Calculated properties

[rev-vdW-DF2] Al2B4N5P in R3: unit cell volume (hexagonal axes) = 399.9 Å³, number of atoms in the cell = 36
[r2SCAN+rVV10] Cs₃YPu₂Se₆ in No. 12: unit cell volume = 795.1 Å³, number of formula units Z = 2
[PET-MAD-S 1.6 (machine-learned potential)] NaScGeBr₃Cl₃ in No. 1: unit cell volume = 252.3 Å³, number of formula units Z = 1, volume per atom = 28.04 Å³
[PBEsol] Al2AsSb in P-4m2: unit cell volume = 103.7 Å³, number of atoms in the cell = 4, volume per atom = 25.92 Å³